Within r²SCAN, SrMgZn₂Ge₂ [P-3m1] is found to have an average Bader volume of Sr of 19.8 Å^3, an average Bader volume of Mg of 6.5 Å^3, an average Bader volume of Zn of 19.3 Å^3 and an average Bader volume of Ge of 29.9 Å^3.

Ta₆NbAl [Pm-3] was studied in r²SCAN, where its average Bader volume of Ta equals 18.4 Å^3, its average Bader volume of Nb equals 17.3 Å^3 and its average Bader volume of Al equals 14.8 Å^3.

cubic double perovskite Ba₂CaOsO₆ was studied in r²SCAN, where its average Bader volume of Ba equals 22.9 Å^3, its average Bader volume of Ca equals 10.6 Å^3, its average Bader volume of Os equals 9.7 Å^3 and its average Bader volume of O equals 13.4 Å^3.

UHSe₂ [R3m] was studied in r2SCAN+rVV10, where its average Bader volume of U equals 17.8 Å^3, its average Bader volume of H equals 5.5 Å^3 and its average Bader volume of Se equals 29.8 Å^3.

W3Se4S2 [P-6m2] was studied in r2SCAN+rVV10, where its average Bader volume of W equals 13.7 Å^3, its average Bader volume of Se equals 24.7 Å^3 and its average Bader volume of S equals 21.7 Å^3.

Within r²SCAN, double perovskite barium lutetium tantalate is found to have an average Bader volume of Ba of 22.5 Å^3, an average Bader volume of Lu of 11.3 Å^3, an average Bader volume of Ta of 8.8 Å^3 and an average Bader volume of O of 13.7 Å^3.

Within r²SCAN, Bi₂Cu₂ZrO₄S₂ [I4/mmm] is found to have an average Bader volume of Bi of 17.8 Å^3, an average Bader volume of Cu of 11.8 Å^3, an average Bader volume of Zr of 10.2 Å^3, an average Bader volume of O of 12.1 Å^3 and an average Bader volume of S of 21.1 Å^3.

CoPt3 [C2/m] was studied in r²SCAN, where its average Bader volume of Co equals 10.2 Å^3 and its average Bader volume of Pt equals 15.9 Å^3.

HfCoPdZn [F-43m] was studied in r²SCAN, where its average Bader volume of Hf equals 12.9 Å^3, its average Bader volume of Co equals 14.8 Å^3, its average Bader volume of Pd equals 19.1 Å^3 and its average Bader volume of Zn equals 13.0 Å^3.

Within r²SCAN, ZrTa₂NbB₄ [Pmm2] is found to have an average Bader volume of Zr of 12.4 Å^3, an average Bader volume of Ta of 14.2 Å^3, an average Bader volume of Nb of 12.9 Å^3 and an average Bader volume of B of 10.2 Å^3.

CaMg₃₀TiO₃₂ [P4/mmm] was studied in r2SCAN+U, where its average Bader volume of Ca equals 9.8 Å^3, its average Bader volume of Mg equals 4.5 Å^3, its average Bader volume of Ti equals 9.6 Å^3 and its average Bader volume of O equals 14.2 Å^3.

Within r²SCAN, Ni₁₅PdZn₄ [P4/mmm] is found to have an average Bader volume of Ni of 11.1 Å^3, an average Bader volume of Pd of 14.4 Å^3 and an average Bader volume of Zn of 10.5 Å^3.

Y₂CClF [P3m1] was studied in r2SCAN+rVV10, where its average Bader volume of Y equals 13.9 Å^3, its average Bader volume of C equals 20.2 Å^3, its average Bader volume of Cl equals 27.4 Å^3 and its average Bader volume of F equals 14.1 Å^3.

Within r²SCAN, Y3Pt3In2Sn [Amm2] is found to have an average Bader volume of Y of 15.2 Å^3, an average Bader volume of Pt of 27.8 Å^3, an average Bader volume of In of 21.4 Å^3 and an average Bader volume of Sn of 22.9 Å^3.

Within r²SCAN, SrY2Si3O10 [P-1] is found to have an average Bader volume of Sr of 16.4 Å^3, an average Bader volume of Y of 12.6 Å^3, an average Bader volume of Si of 2.8 Å^3 and an average Bader volume of O of 15.6 Å^3.

LaNi₂Si [R-3m] was studied in r²SCAN, where its average Bader volume of La equals 22.4 Å^3, its average Bader volume of Ni equals 15.2 Å^3 and its average Bader volume of Si equals 16.6 Å^3.